Calculated properties

- UMo$_{4}$C$_{4}$ (space group I4/m): SevenNet-l3i5 (machine-learned potential) lowest optical phonon at the zone centre (negative if imaginary) 82.28 cm⁻¹
- Pt$_2$Ru (space group C2/m): GGA-PBEsol theoretical band gap 0.0 eV
- HfRuIrGa (space group F-43m), (111) surface, ending in half a plane of Ru over Hf: r²SCAN work function 3.8 eV
- AlZn$_5$Y$_2$ (space group Cmcm): r²SCAN plasma frequency 3.26 eV, rms Fermi velocity 3.83 ×10⁵ m/s, resistivity times mean free path 19.7 ×10⁻¹⁶ Ω m², lowest plasma frequency 2.50 eV, highest plasma frequency 3.75 eV, resistivity times mean free path along best axis 15.4 ×10⁻¹⁶ Ω m²
- NiGe$_2$(111) (space group Cmce), no spin: RPBE work function 4.5 eV
- CrMnY$_2$O$_6$ (space group P2$_1$/c): r2SCAN+U bulk over shear modulus 2.13, longitudinal sound speed 7.43 km/s, transverse sound speed 4.00 km/s, mean sound speed 4.46 km/s, Debye temperature 595 K, minimum lattice thermal conductivity 1.7 W/(m K)
- SnTi$_3$O (space group Cmcm): r2SCAN, with independent particles film's extinction coefficient k at 193 nm 2.04, film's refractive index n at 193 nm 1.49, thickness for an optical density of 3 at 193 nm 53 nm
- GaZnPtMn (space group I$\bar{4}$m2): r²SCAN absorption of a small sphere in water (400 to 700 nm) 11 μm²/μm³, absorption of a small sphere in water (700 to 1350 nm) 4.8 μm²/μm³
- Sc$_2$RbCl$_6$ (space group C2/m): r2SCAN+rVV10 energy above hull 21 meV/atom, cohesive energy 4.32 eV/atom, density 2.42 g/cm³
- BiRbK$_2$F$_6$ (space group R3), +3% biaxial strain in the (11-20) plane: r²SCAN lowest optical phonon at the zone centre (negative if imaginary) 75.66 cm⁻¹, mean electronic relative permittivity 2.084, long-wavelength refractive index (mean over directions) 1.444
- Bi$_4$GeSe$_7$(10$\bar{1}$4) (space group P$\bar{3}$m1): r2SCAN+D4 surface energy 0.4 J/m2
- InGaZnO4 (space group P2/m), Hf on In's site next to Sn on Ga's site, an ordered alloy: HSE (remark: Hf_In–Sn_Ga(+2) can rearrange into a lower defect; shallow levels aren't counted) only stable charge 2 e